DFT results

We ran r²SCAN+rVV10 on a cubic AlAs(110)/orthorhombic Ag₂GeS₃(100) stack and found that its work of separation (WoS) is 0.54 J m-2, its shortest nearest-neighbor distance across the interface is 2.29 angstrom and its interfacial dipole is 0.12 eV.

When monoclinic Gd₆C₃Cl₅ (C2/m) is calculated with r2SCAN, the T_lum (film thickness 10 nm) is 65 %, the energy width ΔE of the hyperbolic window is 0.52 eV and the absorptive part ε2 of the interband dielectric function averaged from 800 to 2500 nm is 5.4.

We ran r2SCAN on cubic iron zirconium telluride FeZrTe (F4̄3m) and found that its Fe–Te nearest-neighbor distance is 2.62 angstrom and its Fe–Zr nearest-neighbor distance is 2.62 angstrom.

When hexagonal magnesium iridium silicide Mg₂Ir₁₂Si₇ (P6̄) is calculated with r2SCAN, the reflectance at 450 nm is 48 %, the reflectance at 550 nm is 49 %, the reflectance at 633 nm is 52 % and the reflectance at 650 nm is 53 %.

When CeHfFe2H6 (R-3m) is calculated with r2SCAN, the magnetic moment per atom is 0.0 Bohr magnetons per atom.

We ran r2SCAN on tetragonal zirconium titanium nitride ZrTiN₂ (P4/mmm) and found that its phonon energy at which the cumulative resistivity at 77 K reaches 50% of its total is 15 meV.

We ran r2SCAN on monoclinic intermetallic Sr₄GaSn (C2/c) and found that its density of states at the Fermi level with spin-orbit coupling is 0.33 per eV per atom.

We ran PET-MAD-S 1.6 (machine-learned potential) on trigonal cadmium mercury zinc telluride CdHg₃Zn₂Te₆ (P3m1) and found that its lowest optical phonon frequency at Γ (imaginary shown as negative) is 16.36 cm-1, its average lattice thermal conductivity at 300 K is 1.294 W/mK, its κph(300 K) perpendicular to the c axis is 1.432 W/mK, its c-axis component of the lattice thermal conductivity tensor at 300 K is 1.019 W/mK and its isotropic average of the lattice thermal conductivity tensor at 300 K in the absence of isotopic disorder is 1.305 W/mK.